Fe5(PO4)4 (P-1); r2SCAN+U; second-order elastic constant C44 46.7 GPa; second-order elastic constant C55 42.3 GPa; second-order elastic constant C66 43.1 GPa; second-order elastic constant C14 17.5 GPa; second-order elastic constant C15 -8.1 GPa; second-order elastic constant C16 -3.7 GPa
SrMg2As2 (P-3m1); r2SCAN+rVV10; energy above the convex hull 0.0 meV atom⁻¹; E_coh 3.50 eV atom⁻¹; ρ_calc 3.83 g cm⁻³
P4O6S4 (I-4c2); r2SCAN+rVV10; mh (∥ ab) 2.3 mₑ; hole effective mass along [001] 2.5 mₑ
Cs2TlF6 (Fm-3m); r²SCAN; DOS at the Fermi level 0.84 per eV per atom
La7GaBi2N2 (I4/mmm); r2SCAN+rVV10; ρ × λ (worst axis) 66.9 ×10⁻¹⁶ Ω m²
LuCu2O4 (C2/c), temperature: 300 K; r²SCAN; median phonon MFP for thermal transport 100 nm; median group velocity vg of the heat carriers 2.9 km/s; median lifetime of the phonons responsible for heat conduction 29 ps
Hf4RhGa3 (Pmm2); r²SCAN; electric field gradient Vzz at Rh -7.16 ×10²¹ V/m²; Rh-site field-gradient asymmetry parameter 0.82
IrPTe (Pbca), Se on P's site; r2SCAN with HSE06 band edges (remark: further charges may be stable); no. of unpaired electrons for defect charge +1 0.00; no. of unpaired electrons for defect charge 0 1
antiperovskite Sr3SnO; HSE06; computed band gap 0.18 eV
Mg2FeRuAs2 (C2/m); r²SCAN; largest sphere-integrated spin magnetic moment 2.82 Bohr magnetons
Y4Ru7Ge6 (Im-3m); r²SCAN; modulus of elasticity in shear 84.2 GPa; tensile modulus 214 GPa; Poisson's ratio 0.27; ρ_calc 8.60 g cm⁻³; bulk modulus under hydrostatic loading 153 GPa; universal anisotropy index A^U 0.08
BaCu2Se2 (P-3m1), same cell size and shape as SrCu2Se2; SevenNet-0 (machine-learned potential); minimum optical phonon frequency ω_min at the Γ point (imaginary modes negative) 39.63 cm-1
ScGa6 (P4/nbm); r²SCAN; ωp 4.64 eV; rms electron group velocity at EF 9.05 ×10⁵ m/s; electrical resistivity times electron MFP 22.2 ×10⁻¹⁶ Ω m²; minimum plasma energy ħω_p 3.42 eV; plasma frequency along the direction where it is highest 5.14 eV; electrical resistivity times electron mean free path (ρ·λ) for transport along the best axis 18.6 ×10⁻¹⁶ Ω m²
TiRh2Ge (I4/mmm); SevenNet-0 (machine-learned potential); frequency of the highest optical mode at Γ in the computed cell 219.2 cm-1
Zr2Cu2Si3 (Cmcm); r²SCAN; DOS at the Fermi level 0.30 per eV per atom
Pb4HgSe5 (I4/mmm); PET-MAD-S 1.6 (machine-learned potential); elastic stiffness constant C44 13.49 GPa; Poisson's ratio (Voigt–Reuss–Hill average) 0.308
cubic pyrochlore Ca2Nb2O7(110) covered by monoclinic Cu2SnS3(010); r2SCAN+rVV10 with HSE06 band edges; ΔEv (Cu2SnS3 relative to Ca2Nb2O7) 0.91 eV; ΔEc (Cu2SnS3 relative to Ca2Nb2O7) -1.41 eV
HfMoSe2Te2 (P-3m1); optB88-vdW (remark: without LO-TO splitting); ω_max(Γ) 240 cm-1
Rb3Tl3HgCl8 (R-3m); r2SCAN+rVV10; electron eff. mass (ab plane) 1.3 mₑ; electron effective mass along c 1.8 mₑ
Sr3In2Sn (Cmmm); r²SCAN; volume-normalised absorption cross-section of a small spherical particle in water over 400–700 nm 28 μm²/μm³; volume-normalised absorption cross-section of a small spherical particle in water over 700–1350 nm 5.1 μm²/μm³
Ca3Zn5O8 (P3m1); evGW0@PBEsol; computed band gap 2.84 eV
Nb2CrFe (P4/mmm); r2SCAN + SOC; magnetic anisotropy energy density 0.33 MJ/m³; MAE 0.060 meV per magnetic atom; anisotropy field 3.4 T; magnetic hardness parameter κ 2.67; upper limit of the energy product 11 kJ/m³; magnetization due to electron spin 0.24 T
Mn3ZnC2 (P63/mmc); r²SCAN; Mn 3d projected DOS at the Fermi level (states/eV per Mn atom) 0.52; Zn 3d projected DOS at the Fermi level (states/eV per Zn atom) 0.010; C 2p projected DOS at the Fermi level (states/eV per C atom) 0.12
chalcopyrite cadmium tin arsenide (I-42d); r2SCAN+D4; elastic stiffness constant C33 77.0 GPa; elastic stiffness constant C44 35.6 GPa; elastic stiffness constant C66 34.4 GPa
CaPdBN (P4/nmm); SevenNet-l3i5 (machine-learned potential); volume per atom 13.8 Å^3/atom
Pb2Zn3Te5 (R3m), under 3 GPa pressure; PBEsol; volume per atom 31.5 Å^3/atom
V2MoAu (P4/nmm); LDA; density of electronic states g(E) within roughly 0.2 eV on either side of the Fermi level 0.813 states/eV per atom
Ba2SrBi2 (Cmc21); r2SCAN + SOC (remark: The undoped crystal's own electrons and holes change the coefficient by 10 μV/K or more up to 10¹⁹ per cm³ at 900 K, and the second set's often at heavier doping and lower temperature too. Those values hang on the gap, and on giving electrons and holes the same relaxation time. r2SCAN usually makes a gap too narrow. HSE06 gives these bands a gap of 0.88 eV); thermoelectric power of the undoped crystal at 600 K -292 μV/K; thermoelectric power of the undoped crystal at 900 K -272 μV/K
strontium thioaluminate (Fddd), F_S, 32h position, fractional coordinates 0.01, 0.35, 0.5; HSE06; charge-state transition level (1+/1−) referenced to the VBM 3.43 eV; charge-state transition level (1+/1−) under the CBM 1.38 eV
La2N2S (C2/c), temperature: 300 K; r²SCAN; κ_lat 3.4 W/m·K; isotopically pure κph 3.4 W/m·K; lattice contribution to the thermal conductivity with 100 nm grains 2.4 W/m·K; thermal diffusivity of the lattice 1.9 mm²/s; ρc_v 1.82 MJ/(m³ K); heat-capacity-weighted anharmonic phonon linewidth as a percentage of frequency 2.3
Sr3Ga4Al2 (P-6m2); r²SCAN; ε2 at 0.5 eV excluding the intraband (Drude) term 19; ε2 at 0.75 eV excluding the intraband (Drude) term 20; ε2 at 1 eV excluding the intraband (Drude) term 15; ε2 at 1.25 eV excluding the intraband (Drude) term 12; ε2 at 1.5 eV excluding the intraband (Drude) term 20; ε2 at 2 eV excluding the intraband (Drude) term 12
MnSiS4 (C2/m); r2SCAN+rVV10; bulk modulus K 42 GPa